According to r2SCAN+rVV10, C₂₈H₂₈CdCl₂N₈ (P1̄, No. 2) has a ratio of bulk modulus to shear modulus of 3.56, a longitudinal acoustic velocity of 3.63 km s⁻¹, a speed of sound (transverse waves) of 1.64 km s⁻¹, an average sound velocity of 1.85 km s⁻¹, a Debye temperature θ_D of 256 K and a minimum lattice thermal conductivity of 0.83 W/mK.